DFT results

NaSr₂AcO₄ (P2/m) by r²SCAN => electron effective mass along [101] 0.43 m0, electron mass parallel to the b-axis 0.47 m0, electron effective mass along [101̄] 2.3 m0
C₉H₆N₂S (P1̄) by r2SCAN+rVV10 => electron mass 7° off the ab-plane normal 1.1 m0, electron effective mass me* (12° off the b-axis) 5.2 m0, conduction-band effective mass 12° off the bc-plane normal 19 m0
Ca₂TaWO₆ (P2₁/c) by r2SCAN+U => electron effective mass perpendicular to the ab plane 1.1 m0, electron mass parallel to the a-axis 5.3 m0, electron mass parallel to the b-axis 6.3 m0
FeCrO₄F (C2/c) by r2SCAN+U => electron mass parallel to the b-axis 2.4 m0, effective mass of electrons at an angle of 5° to [101] 2.5 m0, effective mass of electrons at an angle of 6° to [101̄] 6.1 m0
C₁₆H₁₁NOS (Cc) by r2SCAN+rVV10 => effective mass of electrons at an angle of 4° to [101] 2.9 m0, effective mass of electrons at an angle of 15° to [101̄] 20 m0, electron mass parallel to the b-axis 25 m0
SrCa₅Br₁₂ (C2/m) by r2SCAN+rVV10 => electron mass parallel to the b-axis 0.74 m0, electron mass parallel to the a-axis 0.74 m0, electron effective mass perpendicular to the ab plane 2.5 m0
RbKPbO3 (C2/c) by r²SCAN => electron effective mass along the c axis 0.45 m0, electron mass parallel to the b-axis 0.57 m0, electron effective mass m* parallel to the reciprocal axis a* 0.60 m0
NaBaCuF₆ (P312) by r²SCAN => in-plane (ab) electron effective mass 23 m0
RbKTcBr₆ (P3̄1c) by r2SCAN+rVV10 => in-plane (ab) electron effective mass 18 m0, electron effective mass along the c axis 17 m0
RbDy₂CuSe₄ (Cmcm) by r2SCAN+rVV10 => electron mass parallel to the a-axis 0.28 m0, electron mass parallel to the b-axis 1.0 m0, electron effective mass along the c axis 2.2 m0
C14H14O2 (P-1) by r2SCAN+rVV10 => me* (2° from [100]) 1.7 m0, effective mass of electrons (3° from the normal to the a–c plane) 2.9 m0, electron mass 6° off the ab-plane normal 26 m0
Na₂LaBiTe₄ (P2/m) by r2SCAN+rVV10 => electron mass parallel to the b-axis 0.15 m0, me* (4° from [100]) 0.29 m0, electron mass 4° off the ab-plane normal 0.83 m0